First-principles data

formula	symmetry	method	remark	net moment [μB/formula unit]
orthorhombic W4O10(PO4)	P2_12_12_1	r2SCAN+U	-	0.96
CeAgI4	P2/m	r2SCAN+rVV10	-	1.00
Sc3InN4	R-3m	r²SCAN	-	0.00
hexagonal Er3Ni7B2	P6_3/mmc	r²SCAN	4f moments left out	0.00
CsTlCoO2	Cccm	r²SCAN	-	0.00
SrAgSF	Ibca	r²SCAN	-	0.00
Ba3Sc2O7	I4/mmm	r²SCAN	the magnetic order is undecided	2.00
rhombohedral MnAlO3	R-3	r2SCAN-L	not the ground state	4.0
orthorhombic VTaO4	F222	AM05	not the ground state	0.00
Nb2MnB2	P4/mbm	GGA-PBEsol	-	0.39
cubic lead manganese tungstate	Fm-3m	r2SCAN+U	-	0.00
FeIn2	Fmmm	GGA-PBEsol	-	0.00